First-principles data

compound & space group & system & theory & remark & result \\
\hline
MoTe2 & P-6m2 & electrons in the conduction band & HSE06 + SOC & - & thermoelectric power (TEP) at 900 K with doping of 1e+18 per cubic centimetre -747 uV/K; thermoelectric power (TEP) at 900 K with doping of 1e+19 per cubic centimetre -566 uV/K; thermoelectric power (TEP) at 900 K with doping of 1e+20 per cubic centimetre -369 uV/K; thermoelectric power (TEP) at 900 K with doping of 1e+21 per cubic centimetre -178 uV/K \\
CsS2Tm & R-3m & electrons in the conduction band & r²SCAN + SOC & - & thermoelectric power (TEP) at 900 K with doping of 1e+18 per cubic centimetre -653 uV/K; thermoelectric power (TEP) at 900 K with doping of 1e+19 per cubic centimetre -455 uV/K; thermoelectric power (TEP) at 900 K with doping of 1e+20 per cubic centimetre -261 uV/K; thermoelectric power (TEP) at 900 K with doping of 1e+21 per cubic centimetre -98 uV/K \\
LiGaBr4 & P21/c & holes & r²SCAN + SOC & - & thermoelectric power (TEP) at 900 K with doping of 1e+18 per cubic centimetre 770 uV/K; thermoelectric power (TEP) at 900 K with doping of 1e+19 per cubic centimetre 572 uV/K; thermoelectric power (TEP) at 900 K with doping of 1e+20 per cubic centimetre 374 uV/K; thermoelectric power (TEP) at 900 K with doping of 1e+21 per cubic centimetre 179 uV/K \\
CFNSSn & Pnma & p-type carriers & HSE06 + SOC & - & thermoelectric power (TEP) at 900 K with doping of 1e+18 per cubic centimetre 730 uV/K; thermoelectric power (TEP) at 900 K with doping of 1e+19 per cubic centimetre 532 uV/K; thermoelectric power (TEP) at 900 K with doping of 1e+20 per cubic centimetre 335 uV/K; thermoelectric power (TEP) at 900 K with doping of 1e+21 per cubic centimetre 149 uV/K \\
CuIn3P2Te2 & P-4m2 & electrons in the conduction band & HSE06 + SOC & - & thermoelectric power (TEP) at 900 K with doping of 1e+18 per cubic centimetre -332 uV/K; thermoelectric power (TEP) at 900 K with doping of 1e+19 per cubic centimetre -177 uV/K; thermoelectric power (TEP) at 900 K with doping of 1e+20 per cubic centimetre -120 uV/K \\
ordered AgGaSe0.5S1.5 & C2 & electrons in the conduction band & r²SCAN + SOC & - & thermoelectric power (TEP) at 900 K with doping of 1e+18 per cubic centimetre -412 uV/K; thermoelectric power (TEP) at 900 K with doping of 1e+19 per cubic centimetre -222 uV/K; thermoelectric power (TEP) at 900 K with doping of 1e+20 per cubic centimetre -81 uV/K \\
BaGeB2Se6 & P1 & electrons & HSE06 + SOC & - & thermoelectric power (TEP) at 900 K with doping of 1e+18 per cubic centimetre -750 uV/K; thermoelectric power (TEP) at 900 K with doping of 1e+19 per cubic centimetre -552 uV/K; thermoelectric power (TEP) at 900 K with doping of 1e+20 per cubic centimetre -353 uV/K; thermoelectric power (TEP) at 900 K with doping of 1e+21 per cubic centimetre -151 uV/K \\
C6H10N3O6PZn & P-1 & holes & r²SCAN + SOC & The holes are so heavy that they may hop rather than move in bands, which the calculation assumes & thermoelectric power (TEP) at 900 K with doping of 1e+18 per cubic centimetre 772 uV/K; thermoelectric power (TEP) at 900 K with doping of 1e+19 per cubic centimetre 574 uV/K; thermoelectric power (TEP) at 900 K with doping of 1e+20 per cubic centimetre 375 uV/K; thermoelectric power (TEP) at 900 K with doping of 1e+21 per cubic centimetre 170 uV/K \\
CdGa4Sb4Se & R3m & electrons in the conduction band & r²SCAN + SOC & The undoped crystal's own electrons and holes change the coefficient by 10 μV/K or more up to 10¹⁸ per cm³ at 600 K and up to 10¹⁸ at 900 K, and the second set's often at heavier doping and lower temperature too. Those values hang on the gap, and on giving electrons and holes the same relaxation time. r2SCAN usually makes a gap too narrow. HSE06 gives these bands a gap of 0.60 eV & thermoelectric power (TEP) at 900 K with doping of 1e+18 per cubic centimetre -225 uV/K; thermoelectric power (TEP) at 900 K with doping of 1e+19 per cubic centimetre -247 uV/K; thermoelectric power (TEP) at 900 K with doping of 1e+20 per cubic centimetre -170 uV/K \\
NbSb2 & C2/m & p-type carriers & r²SCAN + SOC & The undoped crystal's own electrons and holes change the coefficient by 10 μV/K or more up to 10²⁰ per cm³ at 300 K, up to 10²¹ at 600 K and up to 10²¹ at 900 K, and the second set's often at heavier doping and lower temperature too. Those values, of which some even have their sign reversed, hang on the overlap, and on giving electrons and holes the same relaxation time. HSE06 gives these bands no gap & thermoelectric power (TEP) at 900 K with doping of 1e+18 per cubic centimetre -19 uV/K; thermoelectric power (TEP) at 900 K with doping of 1e+19 per cubic centimetre -18 uV/K; thermoelectric power (TEP) at 900 K with doping of 1e+20 per cubic centimetre -9 uV/K; thermoelectric power (TEP) at 900 K with doping of 1e+21 per cubic centimetre 57 uV/K \\
Ba4C4F2MgN8 & P21/c & electrons in the conduction band & r²SCAN + SOC & - & thermoelectric power (TEP) at 900 K with doping of 1e+18 per cubic centimetre -750 uV/K; thermoelectric power (TEP) at 900 K with doping of 1e+19 per cubic centimetre -552 uV/K; thermoelectric power (TEP) at 900 K with doping of 1e+20 per cubic centimetre -354 uV/K; thermoelectric power (TEP) at 900 K with doping of 1e+21 per cubic centimetre -162 uV/K \\
O12Rh2S3 & R-3 & electrons in the conduction band & HSE06 + SOC & The electrons are so heavy that they may hop rather than move in bands, which the calculation assumes & thermoelectric power (TEP) at 900 K with doping of 1e+18 per cubic centimetre -816 uV/K; thermoelectric power (TEP) at 900 K with doping of 1e+19 per cubic centimetre -618 uV/K; thermoelectric power (TEP) at 900 K with doping of 1e+20 per cubic centimetre -419 uV/K; thermoelectric power (TEP) at 900 K with doping of 1e+21 per cubic centimetre -219 uV/K \\
InMg2N4Sb & Pmn21 & electrons in the conduction band & r²SCAN + SOC & - & thermoelectric power (TEP) at 900 K with doping of 1e+18 per cubic centimetre -418 uV/K; thermoelectric power (TEP) at 900 K with doping of 1e+19 per cubic centimetre -228 uV/K; thermoelectric power (TEP) at 900 K with doping of 1e+20 per cubic centimetre -83 uV/K \\
CaGaGeNSr & P21/m & p-type carriers & r²SCAN + SOC & The undoped crystal's own electrons and holes change the coefficient by 10 μV/K or more up to 10¹⁸ per cm³ at 300 K, up to 10¹⁹ at 600 K and up to 10²⁰ at 900 K, and the second set's often at heavier doping and lower temperature too. Those values hang on the gap, and on giving electrons and holes the same relaxation time. r2SCAN usually makes a gap too narrow. HSE06 gives these bands a gap of 0.49 eV & thermoelectric power (TEP) at 900 K with doping of 1e+18 per cubic centimetre 106 uV/K; thermoelectric power (TEP) at 900 K with doping of 1e+19 per cubic centimetre 126 uV/K; thermoelectric power (TEP) at 900 K with doping of 1e+20 per cubic centimetre 166 uV/K; thermoelectric power (TEP) at 900 K with doping of 1e+21 per cubic centimetre 55 uV/K \\
HgCd5O6 & C2/m & holes & r²SCAN + SOC & The undoped crystal's own electrons and holes change the coefficient by 10 μV/K or more up to 10²¹ per cm³ at 300 K, up to 10²¹ at 600 K and up to 10²¹ at 900 K, and the second set's often at heavier doping and lower temperature too. Those values hang on the overlap, and on giving electrons and holes the same relaxation time. r2SCAN can close a real gap & thermoelectric power (TEP) at 900 K with doping of 1e+18 per cubic centimetre -1 uV/K; thermoelectric power (TEP) at 900 K with doping of 1e+19 per cubic centimetre 1 uV/K; thermoelectric power (TEP) at 900 K with doping of 1e+20 per cubic centimetre 15 uV/K; thermoelectric power (TEP) at 900 K with doping of 1e+21 per cubic centimetre 105 uV/K \\
As4Ca3In2 & Pnnm & electrons in the conduction band & HSE06 + SOC & - & thermoelectric power (TEP) at 900 K with doping of 1e+18 per cubic centimetre -455 uV/K; thermoelectric power (TEP) at 900 K with doping of 1e+19 per cubic centimetre -286 uV/K; thermoelectric power (TEP) at 900 K with doping of 1e+20 per cubic centimetre -176 uV/K \\